Simulation summary

Crystal, Space group, Functional, Theoretical density [g/cm³], Energy above the lowest-energy combination of other phases [meV/atom], Cohesive energy [eV atom⁻¹], Density of states at the Fermi level [per eV per atom]
trigonal PdPtGa₂Al, P3m1, DFT (r2SCAN), 9.65, 32, 4.53, 0.19